Compound, Symmetry, Functional, Distance between the nearest palladium and fluorine atoms [angstrom], Distance between the nearest nickel and fluorine atoms [angstrom], Distance between the nearest cesium and fluorine atoms [angstrom]
CsNiPdF5, #74, r²SCAN+U, 1.97, 2.00, 2.94